compound; symmetry; system; method; result
Ca8N4S; F-43m; at 600 K; DFT-r2SCAN; "size of cubic forces relative to harmonic forces in per cent for classical thermal motion 28; Γ_4ph as a percentage of Γ_total for heat-carrying phonons 7; percentage of lattice thermal conductivity from wave-like tunnelling 23"
GaAl4P5; Imm2; -; DFT-r2SCAN; "energy above the convex hull 2 meV per atom; cohesive energy per atom 4.11 eV atom⁻¹; ρ 2.69 g/cm^3"